Calculated properties

tetragonal pentamolybdenum trisilicide | PBE | total spin moment: 0.00 μB per formula unit
rhombohedral Zr₂Ni₃Be₁₄ in R3̄m, rhombohedral | r2SCAN | total spin moment: 0.00 μB per formula unit
trigonal CrSBr (chromium sulfide bromide) in P3̄m1, trigonal | r2SCAN+rVV10 (remark: the magnetic order is undecided) | total spin moment: 3.0 μB per formula unit
AgCu2TaS4 in P-42m | r2SCAN | total spin moment: 0.00 μB per formula unit
trigonal CuTi₃S₆ in P3̄1m, trigonal | r2SCAN | total spin moment: 0.00 μB per formula unit
orthorhombic RaRhGe in Pnma, orthorhombic | r2SCAN | total spin moment: 0.00 μB per formula unit
monoclinic HfSnO₄ in P2₁/c, monoclinic | r2SCAN | total spin moment: 0.00 μB per formula unit
rhombohedral Rh₂PtCoAl₄ in R3̄m, rhombohedral | HSE06 | total spin moment: 1.85 μB per formula unit
tetragonal Ca₄In₅N₄ in I4/mmm, tetragonal | r2SCAN+rVV10 | total spin moment: 0.00 μB per formula unit
rhombohedral Tl₃TaS₂ in R3m, rhombohedral | r2SCAN+rVV10 | total spin moment: 0.00 μB per formula unit
monoclinic CsCdAsO₄ in P2₁/m, monoclinic | r2SCAN | total spin moment: 0.00 μB per formula unit
monoclinic BeCl₂ (beryllium chloride) in P2₁/c, monoclinic | r2SCAN+rVV10 | total spin moment: 0.00 μB per formula unit